First-principles data

compound, space group, theory, net magnetic moment [μB per atom]
FeP2O7, P2_1/c, r²SCAN+U, 0.6
2H-WS2, -, r²SCAN+D4, 0.0
SrCo3O13P3, P2_1/m, r²SCAN+U, 0.0
Pu2BaLiBr8, P2/m, r²SCAN+rVV10, 0.9
K3Co2Br8, R-3m, r²SCAN+U+rVV10, 0.0
InSbTe2, R-3m, r²SCAN+rVV10, 0.0
Pt14MnW, P4/mmm, DFT (r2SCAN), 0.0
Al2Fe7, P-3m1, OFR2, 1.7
AlBe2LiGe4S8Cl8, C2, DFT (r2SCAN), 0.0
MnGeO, Cm, DFT (r2SCAN), 0.0
MoRaO3, P4/mmm, r²SCAN+U, 0.0
ordered Ta0.5Nb0.5O2, C2/m, DFT (r2SCAN), 0.0